Calculated properties

Within HSE06, a palladium atom occupying a platinum lattice site (PdPt) in SrPt$_2$Cd$_4$ in No. 136 (1 in every 8 substituted) is found to have an average DOS within approximately ±0.4 eV of the Fermi level of 0.314 states/eV per atom. BaNiRhCu in No. 160 was studied in r²SCAN, where its Bader partial charge averaged over Ba sites equals 1.23 e, its Bader partial charge averaged over Ni sites equals -0.27 e, its Bader partial charge averaged over Rh sites equals -0.75 e and its Bader partial charge averaged over Cu sites equals -0.21 e. Within SevenNet-0 (machine-learned potential), NaPtAgGe$_2$ in No. 119 is found to have a heat of formation of -0.2 eV per atom. Within r2SCAN+rVV10 with HSE06 band edges, Imma MgB7(010) on Pm-3m Ca3SnO(110) is found to have a ΔE$_v$ (MgB$_7$ relative to Ca$_3$SnO) of -1.51 eV and a ΔE$_c$ (MgB$_7$ relative to Ca$_3$SnO) of 0.40 eV.